DFT results

crystal & space group & theory & density of states at the Fermi level [per eV per atom] \\
\hline
Th$_4$Si$_2$AsSe & I4/mmm & r2SCAN+rVV10 & 0.57 \\
Ca2Zn4AlGe3 & P-4m2 & r²SCAN & 0.19 \\
Ga$_2$FeTa$_3$Zr$_3$ & P$\bar{6}$2m & r²SCAN & 0.70 \\
AlNi$_2$Y & Pmma & r²SCAN & 0.52 \\
Au$_4$Pd$_5$V & P4/mmm & r²SCAN & 0.62 \\
Pd$_2$NiMg$_2$Sc$_5$ & P4/mbm & r²SCAN & 0.73 \\
PdNb$_4$Ta$_3$ & Pmmm & r²SCAN & 0.89 \\
Ni2TaSn & P63/mmc & r²SCAN & 0.60 \\
Rh$_6$LaAs$_4$ & P$\bar{6}$m2 & r²SCAN & 0.51 \\
SnTmLi & P6$_3$mc & r²SCAN & 0.17 \\
La4Se3S & Cmmm & r2SCAN+rVV10 & 0.54 \\
HfMgSc$_2$N & P4/mmm & r²SCAN & 0.40 \\
GaCu$_3$Sc$_4$ & R$\bar{3}$m & r²SCAN & 0.68 \\
WVNb & Cmme & r²SCAN & 0.93 \\
hexagonal rhenium diboride & P6$_3$/mmc & r²SCAN & 0.20 \\
AlNi$_3$Sc$_3$ & Cmcm & r²SCAN & 0.57 \\
Sc7Rh2Bi2 & Imm2 & r²SCAN & 0.69 \\
GaAu$_2$Mg & P6$_3$/mmc & r²SCAN & 0.21 \\
Ca3PtSn3Ge2 & P-62m & r²SCAN & 0.34 \\
Zr4TiIn3 & I4/mmm & r²SCAN & 0.81 \\
Zn$_5$Au$_5$Ag$_2$ & C2/m & r²SCAN & 0.26 \\
Rh$_5$Zr$_2$As & Pbam & r²SCAN & 0.048 \\
GdY3Ag4 & P4/mmm & r²SCAN & 0.56 \\
Zr3NiIr2Al3 & P-62m & r²SCAN & 0.42 \\
Cu$_2$SrP$_4$ & I4/mmm & r²SCAN & 0.25 \\
Ta4GaC2 & Cmcm & r²SCAN & 0.37 \\
InHfSc & I4mm & r²SCAN & 0.64 \\
Cd$_2$Ce$_3$As$_6$ & P$\bar{1}$ & r²SCAN & 0.24 \\
Zn$_2$AuAgBa & Imm2 & r²SCAN & 0.45 \\
Mn$_3$Zr$_3$Ge$_2$Si & P$\bar{6}$2m & r²SCAN & 0.40 \\
BaAu11Zn & C2/m & r²SCAN & 0.29 \\
ZnRhMnCr & F$\bar{4}$3m & r²SCAN & 0.35 \\